CsNbS3 [P63mc] by r2SCAN+rVV10 => unit cell volume 276.3 Å³, number of formula units Z 2